Calculated properties

## orthorhombic Au4Cu3Ni [Pmmm]
r²SCAN results
unit-cell parameter a: 3.569 angstrom
cell length b: 4.018 angstrom
lattice parameter c: 8.014 angstrom

## cubic Co2FeSi [Fm-3m]
r²SCAN results
energy released in the reaction with solid sulfur: 0.75 eV per S atom
mass of S taken up in step 1 relative to initial sample mass: 79.4 %